## Mn$_{16}$TeSe$_{15}$ (No. 217)
hybrid DFT (HSE06) results
volume of the unit cell (64 atoms): 1676 Å³

## Cu2CoSiS4 (I-42m)
HISS results
remark: not the ground state
volume of the unit cell (16 atoms): 288.7 Å³

## KInCl$_{3}$F (No. 59)
DFT (r2SCAN) results
volume of the unit cell (12 atoms): 337.4 Å³

## Dy-Cu-Ga compound Dy$_{2}$CuGa (No. 123)
hybrid DFT (HSE06) results
remark: not the ground state
volume of the unit cell: 88.24 Å³
number of atoms in the cell: 4
volume per atom: 22.06 Å³

## strontium cobalt palladium oxide SrCoPdO$_{6}$ (No. 162)
DFT (PBEsol) results
volume of the unit cell: 231.6 Å³
number of formula units Z: 2

## scandium tantalum gallium silicide ScTaGa$_{2}$Si$_{2}$ (No. 5)
DFT (PBE) results
volume of the unit cell: 199.9 Å³
number of formula units Z: 2
volume per atom: 16.66 Å³

## La-Zn-Al compound LaZnAl (No. 44)
PET-OMat-S (machine-learned potential) results
volume of the unit cell (Z = 4): 278.7 Å³
volume per atom: 23.23 Å³

## alpha-germanium
DFT (r2SCAN) results
volume of the unit cell (8 atoms): 183.0 Å³

## Fe-Co compound Fe$_{4}$Co (No. 69)
SevenNet-l3i5 (machine-learned potential) results
volume of the unit cell (20 atoms): 227.9 Å³
volume per atom: 11.40 Å³

## V$_{3}$BO$_{6}$ (No. 62)
r2SCAN+U results
volume of the unit cell (Z = 4): 386.4 Å³

## Mg-Fe-Ag compound MgFeAg$_{2}$ (No. 139)
DFT (r2SCAN) results
volume of the unit cell: 259.5 Å³
number of formula units Z: 4

## Li2BaSrBi2 (C2/m)
hybrid DFT (HSE06) results
volume of the unit cell (12 atoms): 375.1 Å³